DFT results

According to r2SCAN+rVV10, an A15 Nb₃Te(100)/tetragonal Ca₄Sb₂O(001) junction has a shortest distance across of 2.78 Å and an interface dipole of 0.69 eV.

According to r2SCAN+rVV10, a rhombohedral SrSn₂As₂(0001)/tetragonal Ba₂ZrO₄(001) junction has a shortest distance across of 3.34 Å and an interface dipole of 0.713 eV.

At the r2SCAN+rVV10 level, a cubic Co₂MnSi(110)/cubic La₂Hf₂O₇(110) junction shows a shortest distance across of 1.84 Å and an interface dipole of 1.35 eV.

At the r2SCAN+rVV10 level, a L21 Co₂FeAl(100)/perovskite CaSnO₃(010) junction, coincidence cell 2 shows a shortest distance across of 1.80 Å and an interface dipole of -0.361 eV.

According to r2SCAN+rVV10, P6/mmm YGa2(10-11) on Fm-3m CaSe(100) has a shortest distance across of 2.65 Å and an interface dipole of 1.20 eV.

According to r2SCAN+rVV10, P63/mmc Ti3Al(10-10) on Pnnm InS(010) has a shortest distance across of 2.32 Å and an interface dipole of -2.43 eV.

According to r2SCAN+rVV10, a hexagonal Pd₂Si(101̄0)/cubic PbS(100) junction has a shortest distance across of 2.32 Å.

According to r2SCAN+rVV10, a tetragonal Ta₂Ni(110)/zircon-type ZrSiO₄(110) junction has a shortest distance across of 2.07 Å and an interface dipole of -0.34 eV.

At the r2SCAN+rVV10 level, a hexagonal Cd(101̄1)/zinc-blende ZnTe(110) junction shows a shortest distance across of 2.67 Å and an interface dipole of -0.44 eV.

According to r2SCAN+rVV10, a tetragonal MoO₂(001)/rhombohedral Sb₂TeSe₂(0001) junction has a shortest distance across of 2.86 Å.

According to r2SCAN+rVV10, a marcasite-type CuSe₂(010)/cubic CaF₂(111) junction has a shortest distance across of 2.91 Å and an interface dipole of 0.0703 eV.

According to r2SCAN+rVV10, a trigonal SiO₂(101̄0)/monoclinic HfSe₃(001) junction has a shortest distance across of 1.95 Å.

According to r2SCAN+rVV10, a body-centered tetragonal In(001)/defect chalcopyrite ZnIn₂Se₄(100) junction has a shortest distance across of 2.79 Å and an interface dipole of -1.18 eV.

At the r2SCAN+rVV10 level, a bcc K(110)/hexagonal PrBr₃(101̄0) junction shows a shortest distance across of 3.20 Å and an interface dipole of -1.18 eV.

According to r2SCAN+rVV10, an orthorhombic TiGe₂(111)/PbFCl-type LaSF(001) junction has a shortest distance across of 2.46 Å and an interface dipole of -0.19 eV.